DFT results

We ran DFT-LDA on magnesium hexafluorozirconate (P4/mmm) ((001) in-plane biaxial strain of +0.8%) and found that its energy relative to the unstrained cell is 1.819 meV/atom and its mean in-plane stress, positive in tension is 2.187 GPa.